Calculated properties

Formula  Symmetry  Method  Result  lab value
beta-CuI  P-3m1, trigonal  r2SCAN+rVV10 shifted to the HSE06 gap  refractive index in the long-wavelength limit 2.32; high-frequency dielectric constant 5.39; n at 589 nm 2.43; birefringence Δn at long wavelengths 0.071; birefringence (λ = 589 nm) 0.082; Abbe's number 16  CuI (marshite, F-43m): refractive index = 2.346 (at 589 nm, natural crystal); CuI (zincblende, F-43m): electronic permittivity = 5.5
wurtzite ZnO  P6₃mc, hexagonal  DFT (r2SCAN)  G 42.1 GPa; Young modulus 115 GPa; Poisson's ratio (μ) 0.37; density 5.72 g/cc; bulk modulus B 150 GPa; AU 0.09  shear modulus = 45 GPa (hexagonal, polycrystal, 293 K), Young's modulus = 122 GPa (hexagonal, polycrystal, 293 K), Poisson's ratio = 0.356 (wurtzite, single crystal, average computed from measured stiffnesses), density = 5.68 g/cm³ (hexagonal (6mm), single crystal), bulk modulus = 139 GPa (wurtzite, low-temperature limit)
monoclinic NdCl₃·6H₂O  P2/c, monoclinic  r2SCAN+rVV10  stiffness coefficient c11 49.3 GPa; stiffness coefficient c12 22.5 GPa; stiffness coefficient c13 20.9 GPa; stiffness coefficient c22 37.7 GPa; stiffness coefficient c23 12.9 GPa; stiffness coefficient c33 41.4 GPa  -
tetragonal Cu₂BeSiS₄  I-4, tetragonal  r2SCAN+rVV10  bulk modulus B 97 GPa  -